Crystal	Space group	Theory	Result
Ti₂GaGe₃	Amm2	PBEsol	cell volume V 186.4 Å³; number of formula units Z 2; volume per atom 15.53 Å³
Sc3Co4Cu	R-3m	PBEsol	cell volume V (hexagonal axes, 24 atoms) 321.7 Å³
SrSnN	P4/nmm	PBEsol	cell volume V 123.7 Å³; number of formula units Z 2
orthorhombic potassium niobate	-	PBEsol	cell volume V 128.3 Å³; number of atoms in the cell 10; volume per atom 12.83 Å³
L12 TiPd₃	-	PET-OMat-S (machine-learned potential)	cell volume V 60.35 Å³; number of formula units Z 1
Hf₂ZrN₂	R3̄m	optB86b-vdW	cell volume V (hexagonal axes, 15 atoms) 209.7 Å³
CsPbI₂Br perovskite	P4/mmm	PBEsol	cell volume V (Z = 1) 231.0 Å³; volume per atom 46.20 Å³
Hf₃Mo₂N₃	I4/mmm	r2SCAN	cell volume V 204.5 Å³; number of atoms in the cell 16; volume per atom 12.78 Å³